Task: estimate the DFT (r2SCAN) result for Ca3PtSi3 (C2/m).
Answer: E_above_hull 19 meV/atom, atomization energy per atom 4.49 eV atom⁻¹, N(E_F) 0.29 per eV per atom, band value of the electronic specific heat coefficient 4.69 mJ/(mol K²), theoretical density 4.41 g/cm^3 and formation energy E_f calculated with spin–orbit coupling (SOC) -0.783 eV atom⁻¹

Q: What does DFT (r2SCAN) give for K3NaCd2F9 (P-3m1)?
A: The E_above_hull is 18 meV/atom, the atomization energy per atom is 3.50 eV atom⁻¹, the N(E_F) is 0.20 per eV per atom, the band value of the electronic specific heat coefficient is 6.9 mJ/(mol K²) and the theoretical density is 3.69 g/cm^3.

Task: estimate the DFT (r2SCAN) result for MoNi2Ir (Pnma).
Answer: E_above_hull 0.0 meV/atom, atomization energy per atom 5.69 eV atom⁻¹, N(E_F) 0.69 per eV per atom, band value of the electronic specific heat coefficient 6.56 mJ/(mol K²), theoretical density 13.36 g/cm^3 and formation energy E_f calculated with spin–orbit coupling (SOC) -0.177 eV atom⁻¹

Task: estimate the r2SCAN+U result for CuMn2O5 (Cc).
Answer: E_above_hull 57 meV/atom, N(E_F) 0.02 per eV per atom, band value of the electronic specific heat coefficient 0.48 mJ/(mol K²) and theoretical density 5.45 g/cm^3

Q: What does DFT (r2SCAN) give for Ca2Mg3Pd2 (C2/m)?
A: The E_above_hull is 8 meV/atom, the atomization energy per atom is 3.02 eV atom⁻¹, the N(E_F) is 0.49 per eV per atom, the band value of the electronic specific heat coefficient is 8.12 mJ/(mol K²) and the theoretical density is 3.81 g/cm^3.

Task: estimate the DFT (r2SCAN) result for TiTa3Nb (C2/m).
Answer: E_above_hull 39 meV/atom, atomization energy per atom 6.96 eV atom⁻¹, N(E_F) 1.34 per eV per atom, band value of the electronic specific heat coefficient 15.85 mJ/(mol K²), theoretical density 12.74 g/cm^3 and formation energy E_f calculated with spin–orbit coupling (SOC) 0.027 eV atom⁻¹

Task: estimate the DFT (r2SCAN) result for TbAgSn (P63mc) (remark: 4f levels left out).
Answer: E_above_hull 0.0 meV/atom, N(E_F) 0.12 per eV per atom, band value of the electronic specific heat coefficient 0.87 mJ/(mol K²), theoretical density 8.96 g/cm^3 and formation energy E_f calculated with spin–orbit coupling (SOC) -0.677 eV atom⁻¹

Task: estimate the DFT (r2SCAN) result for Y2CoP (Amm2).
Answer: E_above_hull 77 meV/atom, atomization energy per atom 5.01 eV atom⁻¹, N(E_F) 0.50 per eV per atom, band value of the electronic specific heat coefficient 4.76 mJ/(mol K²) and theoretical density 5.41 g/cm^3

Q: What does DFT (r2SCAN) give for Ir3Te2Se6 (R-3)?
A: The E_above_hull is 42 meV/atom, the atomization energy per atom is 4.04 eV atom⁻¹, the N(E_F) is 0.38 per eV per atom, the band value of the electronic specific heat coefficient is 9.8 mJ/(mol K²), the theoretical density is 9.11 g/cm^3 and the formation energy E_f calculated with spin–orbit coupling (SOC) is -0.293 eV atom⁻¹.

Task: estimate the DFT (r2SCAN) result for VWMnCo9 (R3m).
Answer: E_above_hull 152 meV/atom, atomization energy per atom 4.79 eV atom⁻¹, N(E_F) 0.75 per eV per atom, band value of the electronic specific heat coefficient 21.2 mJ/(mol K²), theoretical density 9.97 g/cm^3 and formation energy E_f calculated with spin–orbit coupling (SOC) 0.082 eV atom⁻¹

Q: What does DFT (r2SCAN) give for BaOsGa3 (Pm-3m)?
A: The E_above_hull is 0.0 meV/atom, the atomization energy per atom is 4.20 eV atom⁻¹, the N(E_F) is 0.37 per eV per atom, the band value of the electronic specific heat coefficient is 4.40 mJ/(mol K²), the theoretical density is 7.82 g/cm^3 and the formation energy E_f calculated with spin–orbit coupling (SOC) is -0.464 eV atom⁻¹.

Q: What does DFT (r2SCAN) give for Ca2CoNi2As3 (Immm)?
A: The E_above_hull is 41 meV/atom, the atomization energy per atom is 4.09 eV atom⁻¹, the N(E_F) is 0.49 per eV per atom, the band value of the electronic specific heat coefficient is 9.20 mJ/(mol K²) and the theoretical density is 5.82 g/cm^3.

Task: estimate the DFT (r2SCAN) result for MgZr5Ni6 (Immm).
Answer: E_above_hull 86 meV/atom, atomization energy per atom 5.17 eV atom⁻¹, N(E_F) 0.80 per eV per atom, band value of the electronic specific heat coefficient 22.6 mJ/(mol K²) and theoretical density 7.12 g/cm^3

Task: estimate the DFT (r2SCAN) result for LiNi2Si (Fm-3m).
Answer: E_above_hull 0.0 meV/atom, atomization energy per atom 4.37 eV atom⁻¹, N(E_F) 0.54 per eV per atom, band value of the electronic specific heat coefficient 5.08 mJ/(mol K²) and theoretical density 6.13 g/cm^3

Q: What does DFT (r2SCAN) give for LaMg3Pt (P21/m)?
A: The E_above_hull is 56 meV/atom, the atomization energy per atom is 3.50 eV atom⁻¹, the N(E_F) is 0.46 per eV per atom, the band value of the electronic specific heat coefficient is 5.45 mJ/(mol K²), the theoretical density is 5.68 g/cm^3 and the formation energy E_f calculated with spin–orbit coupling (SOC) is -0.541 eV atom⁻¹.

Q: What does r2SCAN+rVV10 give for AuSiTe (C2/m)?
A: The E_above_hull is 64 meV/atom, the atomization energy per atom is 3.70 eV atom⁻¹, the N(E_F) is 0.29 per eV per atom, the band value of the electronic specific heat coefficient is 2.07 mJ/(mol K²), the theoretical density is 8.10 g/cm^3 and the formation energy E_f calculated with spin–orbit coupling (SOC) is 0.009 eV atom⁻¹.